Simulation summary

crystal & symmetry & theory & result \\
\hline
Be3Zr2O7 & P-421m & r²SCAN & volume of the unit cell (Z = 2) 220.6 Å³ \\
antifluorite Be2B & - & PET-OMAD-S (machine-learned potential) & volume of the unit cell 94.68 Å³; number of formula units Z 4; volume per atom 7.890 Å³ \\
Lu3AsSe3 & R3m & GGA-PBEsol & volume of the unit cell (hexagonal axes, Z = 3) 477.8 Å³ \\
Ir7Zn & Fm-3m & GGA-PBEsol & volume of the unit cell 446.5 Å³; number of atoms in the cell 32 \\
CaBi2O4 & Imma & CHGNet 0.3.0 (machine-learned potential) & volume of the unit cell (28 atoms) 484.8 Å³ \\
scheelite-type ScVO4 & I4_1/a & BEEF-vdW & volume of the unit cell (Z = 4) 260.4 Å³ \\
Y4CoGa12 & Im-3m & revTPSS & volume of the unit cell (Z = 2) 603.8 Å³; volume per atom 17.76 Å³ \\
Li4Sr4Bi3Sb & I4mm & r²SCAN & volume of the unit cell (24 atoms) 696.3 Å³; volume per atom 29.01 Å³ \\
Na4TaO4Cl & P-1 & GGA-PBE & volume of the unit cell 299.4 Å³; number of formula units Z 2 \\
GeO2 & I4_1/amd & GGA-PBEsol & volume of the unit cell (Z = 4) 126.3 Å³; volume per atom 10.53 Å³ \\
SrCaZr2O6 & I-42m & HSE & volume of the unit cell 269.7 Å³; number of formula units Z 2; volume per atom 13.48 Å³ \\
SiGe & P3m1 & Tersoff (force field) & volume of the unit cell 170.2 Å³; number of formula units Z 4 \\